Computed values

According to PBE, orthorhombic Li₆CoAl₃ (Pmm2, #25) has a unit cell volume of 318.0 Å³ and a number of atoms in the cell of 20.
According to HSEsol, tetragonal Ra₂HgSe₂ (P4/nmm, #129) has a unit cell volume (10 atoms) of 358.1 Å³ and a volume per atom of 35.81 Å³.
At the r2SCAN level, FeSi-type ruthenium monosilicide (P2₁3, #198) shows a unit cell volume of 104.4 Å³ and a number of atoms in the cell of 8.
At the r2SCAN level, monoclinic Ga₂GeO₅ (P2/m, #10) shows a cell volume V (Z = 4) of 335.0 Å³.
According to HSE06, cubic Ba₂LaBiO₆ (Fm-3m, #225) has a conventional cell volume (Z = 4) of 684.8 Å³ and a volume per atom of 17.12 Å³.
According to r2SCAN, rhombohedral PdSnTe (R3, #146) has a unit cell volume (hexagonal axes) of 851.0 Å³ and a number of atoms in the cell of 36.
According to r2SCAN, wurtzite GaN (P63mc) has a volume of the conventional unit cell of 45.48 Å³ and a number of formula units Z of 2.
According to PBEsol, tetragonal Ba₃Lu₂O₆ (I4/mmm, #139) has a conventional cell volume (22 atoms) of 386.3 Å³.
According to r2SCAN, Y2Co3Ni (R-3m) has a cell volume V (hexagonal axes, 18 atoms) of 279.0 Å³ and a volume per atom of 15.50 Å³.
According to PBEsol, trigonal CuNi₂In₂ (P-3m1, #164) has a unit-cell volume of 77.53 Å³ and a number of formula units Z of 1.
According to PBE, AuAgIn6 (R-3m) has a unit-cell volume (hexagonal axes) of 626.9 Å³, a number of formula units Z of 3 and a volume per atom of 26.12 Å³.
According to r2SCAN, La3FeO6 (Cmc21) has a volume of the unit cell (40 atoms) of 634.0 Å³.
At the r2SCAN level, orthorhombic LuTi₂Si (Cmcm, #63) shows a unit cell volume of 302.4 Å³ and a number of formula units Z of 4.
According to PBEsol, tetragonal LaCu₄ (I4/mmm, #139) has a unit cell volume of 162.3 Å³ and a number of formula units Z of 2.
According to PET-OMat-S (machine-learned potential), orthorhombic ZrNiGe (Pnma, #62) has a unit-cell volume (12 atoms) of 188.7 Å³.
According to PBEsol, orthorhombic Mg₂Ag₂BiSb (Imma, #74) has a volume of the conventional unit cell (24 atoms) of 537.3 Å³.
According to r2SCAN+rVV10, orthorhombic KCuAl₂SeS₃ (Ama2, #40) has a unit cell volume of 759.4 Å³ and a number of atoms in the cell of 32.
According to PBEsol, cubic NbRuP (F-43m, #216) has a unit-cell volume of 193.5 Å³ and a number of formula units Z of 4.
At the r2SCAN level, tetragonal RhZnAl₄ (I4₁/amd, #141) shows a cell volume V (24 atoms) of 407.0 Å³.
At the PET-OMat-S (machine-learned potential) level, Zr3SiO8 (P2/m) shows a volume of the conventional unit cell (12 atoms) of 141.8 Å³ and a volume per atom of 11.82 Å³.
According to PBE, trigonal ScAl₄BN₆ (P3m1, #156) has a unit cell volume of 126.4 Å³ and a number of formula units Z of 1.
According to WC, cubic ZrNiCuAl (F-43m, #216) has a volume of the unit cell (16 atoms) of 228.8 Å³ and a volume per atom of 14.30 Å³.
According to PBE, monoclinic MgCdZn₂Te₄ (Pm, #6) has a unit cell volume of 258.5 Å³ and a number of formula units Z of 1.
According to PBEsol, cubic K₂HgSe (Fm-3m, #225) has a volume of the conventional unit cell of 478.6 Å³ and a number of atoms in the cell of 16.